DFT results

1. orthorhombic lead hafnate [Pbam, orthorhombic]: HSE magnetic moment 0.00 μB per formula unit
2. Th4UC5 [I4/m]: r²SCAN total spin moment 0.84 μB/formula unit
3. LiInO2 (lithium indium oxide) [I41/amd, tetragonal]: r²SCAN magnetic moment per formula unit 0.00 μB
4. AlYLa2 [P4mm, tetragonal]: r²SCAN total spin moment per formula unit 0.00 μB
5. Na2SiTeO6 [R3, rhombohedral]: r²SCAN net moment 0.00 μB/formula unit
6. Ni9LaMg2 [R-3m, rhombohedral]: PBEsol+U+SOC (remark: doubtful) total spin moment 1.87 μB per formula unit
7. Eu2Zn6Ge3 [P-62m]: PBE+U (remark: another spin order may be lower) total magnetic moment 14.22 μB/formula unit
8. TlPO3 (thallium metaphosphate) [P-421c, tetragonal]: r2SCAN+rVV10 magnetic moment 0.00 μB/formula unit
9. PaYRa2O6 [Fm-3m, cubic]: r²SCAN net magnetic moment 0.00 μB per formula unit
10. Rh2NiScB [Pmma, orthorhombic]: r²SCAN net magnetic moment 0.00 μB per formula unit
11. LiAg3Ni2O6 [C2/m]: r2SCAN+U magnetic moment 0.00 μB per formula unit
12. IrBaCs2O4 [I-4m2, tetragonal]: GGA-PBEsol (remark: not the ground state; doubtful: a reported test of magnetic order or of stability may not show what is said of it) net magnetic moment 0.00 μB/formula unit
13. MnLaSi [P4/nmm, tetragonal]: GGA-PBE total magnetic moment per formula unit 1.76 μB
14. Ir5SrGe3 [P63/m, hexagonal]: r²SCAN total magnetic moment 0.00 μB per formula unit
15. VSiB2O6 [R-3, rhombohedral]: r2SCAN+U magnetic moment 0.00 μB per formula unit
16. K2GdUO6 [Fm-3m]: r2SCAN+U total spin moment 6.0 μB/formula unit
17. Sr2BiSbO6 [P21/c]: HSE net magnetic moment 0.00 μB per formula unit
18. NiDy2As2 [P63/mmc, hexagonal]: r²SCAN (remark: 4f moments left out) total magnetic moment per formula unit 0.00 μ_B
19. Cd2Ru [P4/mmm, tetragonal]: PBEsol+SOC magnetic moment 0.29 μB/formula unit
20. LaGeNbSe5 [P21, monoclinic]: r2SCAN+rVV10 total spin moment 0.00 μB per formula unit
21. CrTiB4 [Pbam, orthorhombic]: r²SCAN magnetic moment 0.00 μB/formula unit
22. UPS [P4/nmm, tetragonal]: OFR2 net moment per formula unit 2.10 μB
23. Ta2Si (ditantalum silicide) [P4/nmm, tetragonal]: r²SCAN magnetic moment 0.00 μB per formula unit
24. RbTl2PuCl6 [P21/c]: r2SCAN+U magnetic moment per formula unit 5.0 μB